Simulation summary

Si(001)/NiSi(010) heterointerface with In atoms occupying Si sites (incorporated dose: 1.69x10^14 at/cm2) was studied in HSE06 (remark: an idealized interface; the same calculation in r2SCAN failed its lab check), where its interfacial segregation energy (Si bulk reference) equals -1.24 eV, its segregation energy from bulk NiSi equals -0.52 eV, its solute partitioning energy from silicon into NiSi equals -0.72 eV and its dopant-induced shift of the electron Schottky barrier equals 0.09 eV.